First-principles data

| Formula | Space group | Functional | Unit cell volume [Å³] | Number of atoms in the cell |
|---|---|---|---|---|
| CoBi2O6 | P-31m | optPBE-vdW | 117.0 | 9 |